Computed values

At the DFT (r2SCAN) level, Ti8Si2Sb [C2/m] shows an energy above hull of 81 meV/atom, a cohesive energy of 4.96 eV/atom, a states at Fermi level of 0.62 per eV per atom, an unenhanced Sommerfeld coefficient of 16.1 mJ/(mol K²), a density of 5.07 g/cm³ and a formation energy with spin-orbit coupling of -0.474 eV/atom.
At the DFT (r2SCAN) level, TbNi₂Sb₂ [No. 129] (remark: 4f levels left out) shows an energy above hull of 89 meV/atom, a states at Fermi level of 0.39 per eV per atom, an unenhanced Sommerfeld coefficient of 4.60 mJ/(mol K²), a density of 9.01 g/cm³ and a formation energy with spin-orbit coupling of -0.615 eV/atom.